Simulation summary

| formula | space group | functional | remark | magnetic moment [μB/formula unit] |
|---|---|---|---|---|
| V₃PdC | Pm3̄m, No. 221 | r2SCAN | - | 0.00 |
| Na₂Cu₄S₃ | C2/m, No. 12 | r2SCAN | - | 0.00 |
| BaCa₂MgSi₂O₈ | P3̄, No. 147 | HSE06 | - | 0.00 |
| Ba3Tc2O7 | I4/mmm | r2SCAN | - | 0.00 |
| Li₄CrTi₃S₈ | Cm, No. 8 | r2SCAN | - | 0.00 |
| Cu₃V₂F₁₂ | P1̄, No. 2 | r2SCAN+U | - | 1.00 |
| CsKO | P4/nmm | r2SCAN+rVV10 | - | 0.00 |
| MgS (magnesium sulfide) | P4̄3m, No. 215 | r2SCAN | - | 0.00 |
| CsBS₂ | Immm, No. 71 | r2SCAN+rVV10 | - | 0.00 |
| RhCu2 | Fd-3m | HSE12s | another spin order may be lower | 0.96 |
| LiPr2O3H | Immm | PBEsol+SOC | another spin order may be lower | 3.90 |
| Nb2Mn3Si | R-3m | PBEsol+SOC | another spin order may be lower | 2.98 |